{"formula": "AgLaPd2Al2", "sg": "P-3m1, No. 164", "xc": "PBEsol", "density of states within about 0.4 eV of the Fermi level [states/eV per atom]": 0.556}
{"formula": "AgGaSiS4", "sg": "I-4, No. 82", "xc": "r2SCAN", "electronic permittivity": 5.46, "ionic permittivity": 2.72, "refractive index": 2.34, "birefringence": 0.017, "reflectance below the gap": 0.160, "electronic polarisability [Å³ per formula unit]": 22.1}
{"formula": "Rb", "case": "(001) film, about 11 Å thick, with In for the outermost Rb", "xc": "r2SCAN", "work function [eV]": 2.2}
{"formula": "V4SiC2As", "sg": "P-6m2, No. 187", "xc": "r2SCAN", "quadrupole coupling size (As) [MHz]": 82.0, "highest NQR line (As) [MHz]": 41.0}
{"formula": "La2Ir4GeSb3", "sg": "P-4m2, No. 115", "xc": "r2SCAN", "states at the Fermi level per eV per atom of its element (La 5d)": 0.72, "states at the Fermi level per eV per atom of its element (La 4f)": 0.12, "states at the Fermi level per eV per atom of its element (Ir 5d)": 0.60, "states at the Fermi level per eV per atom of its element (Ge 4s)": 0.055, "states at the Fermi level per eV per atom of its element (Ge 4p)": 0.30, "states at the Fermi level per eV per atom of its element (Sb 5s)": 0.028}
{"formula": "FePtSb4", "sg": "P2/m", "xc": "r2SCAN", "plasma frequency [eV]": 2.83, "rms Fermi velocity [×10⁵ m/s]": 5.47, "resistivity times mean free path [×10⁻¹⁶ Ω m²]": 35.4, "lowest plasma frequency [eV]": 1.57, "highest plasma frequency [eV]": 4.24, "resistivity times mean free path along best axis [×10⁻¹⁶ Ω m²]": 16.1}
{"formula": "Ca3Pd4Si2", "sg": "C2/m, No. 12", "xc": "r2SCAN", "permittivity at 633 nm (ε1)": -6.8, "permittivity at 633 nm (ε2)": 9.2}
{"formula": "BaPdGa6", "sg": "P4/mmm, No. 123", "case": "biaxially strained by +1% in the (001) plane", "xc": "r2SCAN", "lattice constant a [Å]": 4.520, "lattice constant c [Å]": 8.017, "density [g/cm³]": 6.713, "mean distance to the nearest neighbour [Å]": 2.709, "shortest distance from Ga to its first shell of neighbours [Å]": 2.572, "longest distance from Ga to its first shell of neighbours [Å]": 2.659}